1. AgScTe2O8 (space group Cmmm), at 600 K: r²SCAN phonon frequency at 50% of cumulative κ_lat (grain size 100 nm) 84 cm^-1, phonon frequency at 90% of cumulative κ_lat (grain size 100 nm) 263 cm^-1
2. PbSb2Te4 (space group R-3m), temp. 300 K: r2SCAN+rVV10 phonon frequency at 50% of cumulative κ_lat (grain size 100 nm) 39 cm^-1, phonon frequency at 90% of cumulative κ_lat (grain size 100 nm) 105 cm^-1